When melt-quenched amorphous Fe74B16Zr10 is calculated with r²SCAN (remark: a learned potential made the glass), the harmonic heat capacity (100 K) is 0.228 J/(g K), the harmonic heat capacity (150 K) is 0.317 J/(g K), the harmonic heat capacity (200 K) is 0.369 J/(g K), the harmonic heat capacity (250 K) is 0.400 J/(g K), the harmonic heat capacity (300 K) is 0.420 J/(g K) and the harmonic heat capacity (400 K) is 0.443 J/(g K).
When amorphous P5Se51S44 is calculated with r2SCAN+rVV10 (remark: a learned potential made the glass), the harmonic heat capacity (100 K) is 0.274 J/(g K), the harmonic heat capacity (150 K) is 0.334 J/(g K), the harmonic heat capacity (200 K) is 0.370 J/(g K), the harmonic heat capacity (250 K) is 0.392 J/(g K), the harmonic heat capacity (300 K) is 0.406 J/(g K) and the harmonic heat capacity (400 K) is 0.422 J/(g K).
We ran r2SCAN+rVV10 on glassy Hf0.88Ba0.12O0.92N0.64 (remark: a learned potential made the glass) and found that its harmonic heat capacity (500 K) is 0.291 J/(g K) and its harmonic heat capacity (600 K) is 0.300 J/(g K).
When melt-quenched amorphous Fe73B27 is calculated with r²SCAN (remark: a learned potential made the glass), the harmonic heat capacity (100 K) is 0.226 J/(g K), the harmonic heat capacity (150 K) is 0.333 J/(g K), the harmonic heat capacity (200 K) is 0.402 J/(g K), the harmonic heat capacity (250 K) is 0.446 J/(g K), the harmonic heat capacity (300 K) is 0.476 J/(g K) and the harmonic heat capacity (400 K) is 0.512 J/(g K).
When glassy ZrO2–Al2O3–La2O3–TiO2 (48.6 mol% ZrO2, 17.6 mol% Al2O3, 17.6 mol% La2O3, 16.2 mol% TiO2) is calculated with r2SCAN+rVV10 (remark: a learned potential made the glass), the harmonic heat capacity (500 K) is 0.554 J/(g K) and the harmonic heat capacity (600 K) is 0.573 J/(g K).
We ran r²SCAN on melt-quenched amorphous Fe65Ni19B16 (remark: a learned potential made the glass) and found that its harmonic heat capacity (500 K) is 0.481 J/(g K) and its harmonic heat capacity (600 K) is 0.489 J/(g K).
When glassy Mo44B40Ti10W6 is calculated with r²SCAN (remark: a learned potential made the glass), the harmonic heat capacity (100 K) is 0.148 J/(g K), the harmonic heat capacity (150 K) is 0.213 J/(g K), the harmonic heat capacity (200 K) is 0.260 J/(g K), the harmonic heat capacity (250 K) is 0.293 J/(g K), the harmonic heat capacity (300 K) is 0.317 J/(g K) and the harmonic heat capacity (400 K) is 0.347 J/(g K).
When amorphous Ta68Al32 oxide is calculated with r2SCAN+rVV10 (remark: a learned potential made the glass), the harmonic heat capacity (100 K) is 0.137 J/(g K), the harmonic heat capacity (150 K) is 0.206 J/(g K), the harmonic heat capacity (200 K) is 0.261 J/(g K), the harmonic heat capacity (250 K) is 0.305 J/(g K), the harmonic heat capacity (300 K) is 0.338 J/(g K) and the harmonic heat capacity (400 K) is 0.383 J/(g K).
We ran r2SCAN+rVV10 on glassy Se46S29Ge25 (remark: a learned potential made the glass) and found that its harmonic heat capacity (100 K) is 0.236 J/(g K), its harmonic heat capacity (150 K) is 0.294 J/(g K), its harmonic heat capacity (200 K) is 0.327 J/(g K), its harmonic heat capacity (250 K) is 0.347 J/(g K), its harmonic heat capacity (300 K) is 0.359 J/(g K) and its harmonic heat capacity (400 K) is 0.372 J/(g K).
When amorphous In80Si20 oxide is calculated with r2SCAN+rVV10 (remark: a learned potential made the glass), the harmonic heat capacity (100 K) is 0.177 J/(g K), the harmonic heat capacity (150 K) is 0.254 J/(g K), the harmonic heat capacity (200 K) is 0.315 J/(g K), the harmonic heat capacity (250 K) is 0.360 J/(g K), the harmonic heat capacity (300 K) is 0.394 J/(g K) and the harmonic heat capacity (400 K) is 0.439 J/(g K).
We ran r2SCAN+rVV10 on amorphous Si66Zr19La15 oxynitride with 31% N (remark: a learned potential made the glass) and found that its harmonic heat capacity (100 K) is 0.190 J/(g K), its harmonic heat capacity (150 K) is 0.297 J/(g K), its harmonic heat capacity (200 K) is 0.386 J/(g K), its harmonic heat capacity (250 K) is 0.459 J/(g K), its harmonic heat capacity (300 K) is 0.519 J/(g K) and its harmonic heat capacity (400 K) is 0.607 J/(g K).
We ran r²SCAN on amorphous Fe65Zr15B11C9 (remark: a learned potential made the glass) and found that its harmonic heat capacity (500 K) is 0.454 J/(g K) and its harmonic heat capacity (600 K) is 0.462 J/(g K).
We ran r2SCAN+rVV10 on glassy In2O3–MgO–Al2O3 (43.8 mol% In2O3, 46.2 mol% MgO, 10 mol% Al2O3) (remark: a learned potential made the glass) and found that its harmonic heat capacity (500 K) is 0.536 J/(g K) and its harmonic heat capacity (600 K) is 0.554 J/(g K).
We ran r2SCAN+rVV10 on glassy Al2O3–HfO2 (55 mol% Al2O3, 45 mol% HfO2) (remark: a learned potential made the glass) and found that its harmonic heat capacity (100 K) is 0.153 J/(g K), its harmonic heat capacity (150 K) is 0.252 J/(g K), its harmonic heat capacity (200 K) is 0.338 J/(g K), its harmonic heat capacity (250 K) is 0.408 J/(g K), its harmonic heat capacity (300 K) is 0.462 J/(g K) and its harmonic heat capacity (400 K) is 0.535 J/(g K).
When glassy S51As28Se21 is calculated with r2SCAN+rVV10 (remark: a learned potential made the glass), the harmonic heat capacity (500 K) is 0.447 J/(g K) and the harmonic heat capacity (600 K) is 0.451 J/(g K).
When amorphous Co37Fe30B28C5 is calculated with r²SCAN (remark: a learned potential made the glass), the harmonic heat capacity (500 K) is 0.547 J/(g K) and the harmonic heat capacity (600 K) is 0.560 J/(g K).
We ran r2SCAN+rVV10 on amorphous Al61La27Nb12 oxide (remark: a learned potential made the glass) and found that its harmonic heat capacity (100 K) is 0.193 J/(g K), its harmonic heat capacity (150 K) is 0.300 J/(g K), its harmonic heat capacity (200 K) is 0.387 J/(g K), its harmonic heat capacity (250 K) is 0.455 J/(g K), its harmonic heat capacity (300 K) is 0.508 J/(g K) and its harmonic heat capacity (400 K) is 0.578 J/(g K).
We ran r²SCAN on melt-quenched amorphous Co76P17Zr7 (remark: a learned potential made the glass) and found that its harmonic heat capacity (500 K) is 0.426 J/(g K) and its harmonic heat capacity (600 K) is 0.431 J/(g K).
When glassy HfO2–Ta2O5–Al2O3–Sc2O3 (61.1 mol% HfO2, 20.1 mol% Ta2O5, 15.3 mol% Al2O3, 3.5 mol% Sc2O3) is calculated with r2SCAN+rVV10 (remark: a learned potential made the glass), the harmonic heat capacity (100 K) is 0.128 J/(g K), the harmonic heat capacity (150 K) is 0.193 J/(g K), the harmonic heat capacity (200 K) is 0.247 J/(g K), the harmonic heat capacity (250 K) is 0.288 J/(g K), the harmonic heat capacity (300 K) is 0.319 J/(g K) and the harmonic heat capacity (400 K) is 0.360 J/(g K).
When amorphous Sb14Sn10Te76 is calculated with r2SCAN+rVV10 (remark: a learned potential made the glass), the harmonic heat capacity (500 K) is 0.197 J/(g K) and the harmonic heat capacity (600 K) is 0.197 J/(g K).
When amorphous Si69Mg23B8 oxynitride with 5% N is calculated with r2SCAN+rVV10 (remark: a learned potential made the glass), the harmonic heat capacity (500 K) is 1.01 J/(g K) and the harmonic heat capacity (600 K) is 1.07 J/(g K).
We ran r2SCAN+rVV10 on glassy C45H22N7Si26 (2.226 g/cc) (remark: a learned potential made the glass) and found that its harmonic heat capacity (100 K) is 0.196 J/(g K), its harmonic heat capacity (150 K) is 0.369 J/(g K), its harmonic heat capacity (200 K) is 0.538 J/(g K), its harmonic heat capacity (250 K) is 0.692 J/(g K), its harmonic heat capacity (300 K) is 0.829 J/(g K) and its harmonic heat capacity (400 K) is 1.05 J/(g K).
When glassy TiO2–Al2O3 (69.3 mol% TiO2, 30.7 mol% Al2O3) is calculated with r2SCAN+rVV10 (remark: a learned potential made the glass), the harmonic heat capacity (100 K) is 0.228 J/(g K), the harmonic heat capacity (150 K) is 0.390 J/(g K), the harmonic heat capacity (200 K) is 0.526 J/(g K), the harmonic heat capacity (250 K) is 0.634 J/(g K), the harmonic heat capacity (300 K) is 0.716 J/(g K) and the harmonic heat capacity (400 K) is 0.826 J/(g K).
When glassy Bi2O3–TeO2 (37.9 mol% Bi2O3, 62.1 mol% TeO2) is calculated with r2SCAN+rVV10 (remark: a learned potential made the glass), the harmonic heat capacity (100 K) is 0.152 J/(g K), the harmonic heat capacity (150 K) is 0.200 J/(g K), the harmonic heat capacity (200 K) is 0.235 J/(g K), the harmonic heat capacity (250 K) is 0.260 J/(g K), the harmonic heat capacity (300 K) is 0.278 J/(g K) and the harmonic heat capacity (400 K) is 0.300 J/(g K).
When glassy Sb50S31As19 is calculated with r2SCAN+rVV10 (remark: a learned potential made the glass), the harmonic heat capacity (100 K) is 0.204 J/(g K), the harmonic heat capacity (150 K) is 0.243 J/(g K), the harmonic heat capacity (200 K) is 0.262 J/(g K), the harmonic heat capacity (250 K) is 0.272 J/(g K), the harmonic heat capacity (300 K) is 0.278 J/(g K) and the harmonic heat capacity (400 K) is 0.284 J/(g K).
When glassy HfO2-SiO2 (molar ratio 92:8) is calculated with r2SCAN+rVV10 (remark: a learned potential made the glass), the harmonic heat capacity (500 K) is 0.333 J/(g K) and the harmonic heat capacity (600 K) is 0.345 J/(g K).
When glassy SnO2–In2O3–WO3 (64.2 mol% SnO2, 25.8 mol% In2O3, 10.1 mol% WO3) is calculated with r2SCAN+rVV10 (remark: a learned potential made the glass), the harmonic heat capacity (100 K) is 0.157 J/(g K), the harmonic heat capacity (150 K) is 0.229 J/(g K), the harmonic heat capacity (200 K) is 0.286 J/(g K), the harmonic heat capacity (250 K) is 0.328 J/(g K), the harmonic heat capacity (300 K) is 0.359 J/(g K) and the harmonic heat capacity (400 K) is 0.399 J/(g K).
When glassy Ta2O5–SiO2–Nb2O5 (39.1 mol% Ta2O5, 49.6 mol% SiO2, 11.3 mol% Nb2O5) is calculated with r2SCAN+rVV10 (remark: a learned potential made the glass), the harmonic heat capacity (500 K) is 0.456 J/(g K) and the harmonic heat capacity (600 K) is 0.477 J/(g K).